At the PET-MAD-S 1.6 (machine-learned potential) level, Ga3PBi2 (space group P4/mmm) shows a lowest ω<sub>opt</sub>(Γ) (< 0 if imaginary) of -84.39 cm^-1.
At the PET-OMAD-S (machine-learned potential) level, Ru3Mo3Al2 (space group R32) shows a lowest ω<sub>opt</sub>(Γ) (< 0 if imaginary) of 105.9 cm^-1.
At the PET-MAD-S 1.6 (machine-learned potential) level, Pb<sub>4</sub>SnSe<sub>2</sub>Te<sub>3</sub> (space group R3m, No. 160) shows a lowest ω<sub>opt</sub>(Γ) (< 0 if imaginary) of 26.31 cm^-1.
At the PET-OMat-S (machine-learned potential) level, Ti2NbSi2 (space group P4/mbm) (+3% uniaxial strain along [110]) shows a lowest ω<sub>opt</sub>(Γ) (< 0 if imaginary) of 130.7 cm^-1.